Simulation summary

When YCuSc4S8 [R3m] is calculated with r2SCAN shifted to the HSE06 gap, the theoretical absorption onset relative to the band gap is 0.06 eV, the direct absorption onset at α = 10 μm⁻¹ is 3.05 eV, the direct absorption coefficient at 589 nm is 0.00 per μm and the theoretical maximum power conversion efficiency of a 0.5 μm thick solar cell from direct absorption is 18.3 %.